Q: What does OFR2 give for MgSc3Ir2 (space group P4/mmm)?
A: The mean density of states in a window of roughly ±0.2 eV centred on EF is 0.427 states/eV per atom.

Q: What does r2SCAN+rVV10 give for Ga2Se5 (space group C2/m)?
A: The electron m* (∥ b) is 0.14 m0, the effective electron mass at 21° to the c direction is 0.31 m0 and the me* (21° from a*) is 0.77 m0.

Task: estimate the hybrid DFT (HSE06) result for substitutional fluorine on the oxygen site in triclinic C15H10Cl2O (space group P-1).
Answer: transition level ε(+1/0) measured from the VBM 1.13 eV and donor ionization energy (+1/0) 1.83 eV

Task: estimate the PET-OMAD-S (machine-learned potential) result for In5GaSb5As (space group P3m1).
Answer: cell volume per atom 32.5 Å^3/atom

Task: estimate the DFT (r2SCAN) result for monoclinic Lu15BiZr16O56 (space group C2).
Answer: magnetization M 0.00 Bohr magnetons per atom

Q: What does DFT (r2SCAN) give for monoclinic FeRu2Ir6 (space group C2/m)?
A: The max. atomic-sphere spin moment ms is 3.08 μ_B.

Q: What does DFT (r2SCAN) give for tetragonal Yb2Zr2O5Se2 (space group I4/mmm)?
A: The cell volume per atom is 17.2 Å^3/atom.

Q: What does hybrid DFT (HSE06) give for triclinic Bi5Sb3O14 (space group P-1)?
A: The computed smallest valence-to-conduction band gap at the same k-point is 2.199 eV.

Q: What does rev-vdW-DF2 give for tetragonal RuCu2O5 (space group I4mm) (-2.4% biaxial strain parallel to (001))?
A: The cell volume per atom is 16.4 Å^3/atom.

Q: What does DFT (r2SCAN) give for orthorhombic Pd2Ge (space group Pnma)?
A: The distance between the nearest palladium and germanium atoms is 2.41 Å.

Task: estimate the DFT (r2SCAN) result for the (111) surface of monoclinic BaBiO3 (space group C2/m) (ending in O over O and O).
Answer: γ_surf 0.64 J/m2

Task: estimate the DFT (r2SCAN) result for La3Rh2Ge3 (space group Cmcm).
Answer: C11 132 GPa, C12 58.9 GPa, C13 70.1 GPa, C22 96.0 GPa, C23 51.7 GPa and C33 130 GPa

Q: What does DFT (r2SCAN) give for hexagonal Ti3NiAl3Si2 (space group P-62m)?
A: The ΔHf is -0.60 eV atom⁻¹.

Q: What does r2SCAN+rVV10 give for monoclinic Tl3Sc2InTe6 (space group C2/m)?
A: The free-carrier plasma frequency is 1.26 eV, the Fermi-surface rms average of vF is 3.29 ×10⁵ m/s, the product of electrical resistivity ρ and carrier mean free path λ is 123 ×10⁻¹⁶ Ω m², the ħω_p,min is 1.16 eV, the maximum Drude plasma frequency is 1.33 eV and the ρ0λ along the best axis is 107 ×10⁻¹⁶ Ω m².

Task: estimate the DFT (r2SCAN) result for hexagonal TmCuAl (space group P-62m).
Answer: thulium 5d occupation number per atom 2.2, occupied Tm 5d band center relative to the Fermi level -2.25 eV, copper 3d occupation number per atom 9.7, occupied Cu 3d band center relative to the Fermi level -3.56 eV, aluminum 3p occupation number per atom 2.5 and occupied Al 3p band center relative to the Fermi level -2.67 eV

Task: estimate the DFT (r2SCAN) result for monoclinic Ta3NbW (space group C2/m).
Answer: Nb-site Vzz -0.60 ×10²¹ V/m², (Vxx − Vyy)/Vzz at the Nb site 0.69, magnitude of the Nb quadrupole coupling constant 4.62 MHz, max. NQR freq. (Nb) 0.740 MHz, W-site Vzz -3.62 ×10²¹ V/m² and (Vxx − Vyy)/Vzz at the W site 0.63

Q: What does r2SCAN+U give for orthorhombic Ba5AlMo2O11 (space group Pnma)?
A: The c-axis hole effective mass is 4.8 m0, the effective hole mass parallel to b is 23 m0 and the hole effective mass along the a axis is 37 m0.

Task: estimate the r2SCAN+rVV10 result for Tl2CdI2Cl2 (space group I4/mmm).
Answer: convex hull distance ΔE_hull 15 meV per atom, cohesive energy per atom 2.68 eV atom⁻¹, mass per unit volume 6.07 g/cm³ and formation enthalpy with spin-orbit coupling -0.971 eV atom⁻¹

Task: estimate the hybrid DFT (HSE06) result for monoclinic TaAu5 (space group C2/m).
Answer: cell volume per atom 17.6 Å^3/atom

Q: What does r2SCAN+rVV10 give for monoclinic NaTl2PaSe4 (space group P2/m)?
A: The CBM effective mass is 4.30 m0.

Task: estimate the hybrid DFT (HSE06) result for triclinic Mg4TiSnO8 (space group P-1) (-1% biaxial strain parallel to (001)).
Answer: computed band gap 4.34 eV

Q: What does DFT (r2SCAN) give for Zr2Ir3Pt3 (space group P4mm)?
A: The magnetization M is 0.00 Bohr magnetons per atom.

Task: estimate the r2SCAN+rVV10 with HSE06 band edges result for hexagonal MoSe2(0001) covered by trigonal SrMg2Sb2(10-11).
Answer: band offset VBM(film) − VBM(substrate) 1.05 eV and band offset CBM(film) − CBM(substrate) 0.946 eV

Task: estimate the DFT (r2SCAN) result for trigonal La2Ag6In (space group P-3m1).
Answer: La 5d contribution to N(EF) in states per eV per La atom 1.08, La 4f contribution to N(EF) in states per eV per La atom 0.10, Ag 4d contribution to N(EF) in states per eV per Ag atom 0.045, In 5s contribution to N(EF) in states per eV per In atom 0.065 and In 5p contribution to N(EF) in states per eV per In atom 0.45

Q: What does r2SCAN+rVV10 give for monoclinic Tl2Sc2HfTe6 (space group C2/m)?
A: The cell volume per atom is 32.9 Å^3/atom.

Q: What does r2SCAN+rVV10 give for NaO2 (space group Pnnm)?
A: The magnetization M is 0.00 Bohr magnetons per atom.

Task: estimate the r2SCAN+rVV10 result for a cubic Ho2O3(100)/tetragonal Cu2ZnSnS4(100) junction.
Answer: shortest nearest-neighbour distance across the interface 1.83 Å

Q: What does r2SCAN+rVV10 give for monoclinic C12H16O2 (space group P21/c)?
A: The effective hole mass 14° away from the [10−1] direction is 3.6 m0, the effective hole mass 17° away from the [101] direction is 9.8 m0 and the effective hole mass parallel to b is 17 m0.

Task: estimate the r2SCAN+rVV10 shifted to the HSE06 gap result for monoclinic LiPb2SbTe4 (space group P2/m).
Answer: computed onset–gap separation (E_onset − E_gap) 0.28 eV, direct optical absorption onset E_onset at 10 μm⁻¹ 0.94 eV, coefficient of direct absorption for 589 nm light 100 per μm and ideal solar cell efficiency for a 0.5 μm thick absorber with direct absorption only 1.3 %

Task: estimate the DFT (r2SCAN) result for 3R-CaGe2 (space group R-3m).
Answer: average self-force constant of Ca 73 N/m and average self-force constant of Ge 128 N/m

Task: estimate the DFT (r2SCAN) result for Zr3C2O (space group C2/m).
Answer: intrinsic resistivity at 300 K 18.0 micro-ohm cm

Task: estimate the r2SCAN with HSE06 band edges result for interstitial Ti in SrTiO3 (space group P4mm) (remark: further charges may be stable; By its imaginary polar vibration the perfect crystal would distort at 0 K, and these numbers are for the undistorted form).
Answer: transition level ε(+4/+3) measured from the VBM 2.55 eV